Calculated properties

[the study of a defect in DD-RSH-CAM (with r2SCAN's lattice and size correction)] GeSi₇ (P4̄3m, No. 215), Si interstitial: DD-RSH-CAM donor ionization energy = 0.34 eV, depth of the deepest CTL from the closest band edge (DD-RSH-CAM functional) = 0.34 eV
[the study of a defect in DD-RSH-CAM (with r2SCAN's lattice and size correction)] Al₂Zn₂Se₅ (P2₁, No. 4), As-for-Se substitution: DD-RSH-CAM donor ionization energy = 2.78 eV, DD-RSH-CAM acceptor transition level of the defect relative to the valence band maximum = 0.76 eV, depth of the deepest CTL from the closest band edge (DD-RSH-CAM functional) = 0.76 eV
[the study of a defect in DD-RSH-CAM (with r2SCAN+rVV10's lattice and size correction)] Ag2GeTe2S (Cmc21), interstitial H: DD-RSH-CAM donor ionization energy = 0.63 eV, DD-RSH-CAM acceptor transition level of the defect relative to the valence band maximum = 0.27 eV, depth of the deepest CTL from the closest band edge (DD-RSH-CAM functional) = 0.27 eV, ΔE_form(H_i, q = +1, EF = E_VBM) from DD-RSH-CAM with a H₂(g) reservoir = 1.13 eV
[the study of a defect in DD-RSH-CAM (in r2SCAN's lattice)] In4Sn3O12 (P-1), Ag on In's site: DD-RSH-CAM donor ionization energy = 1.98 eV, DD-RSH-CAM acceptor transition level of the defect relative to the valence band maximum = 2.18 eV, depth of the deepest CTL from the closest band edge (DD-RSH-CAM functional) = 1.85 eV
[the study of a defect in DD-RSH-CAM (with r2SCAN's lattice and size correction)] YAgO2 (R-3m), Sr on Y's site: DD-RSH-CAM donor ionization energy = 4.34 eV, DD-RSH-CAM acceptor transition level of the defect relative to the valence band maximum = 0.70 eV, depth of the deepest CTL from the closest band edge (DD-RSH-CAM functional) = 0.70 eV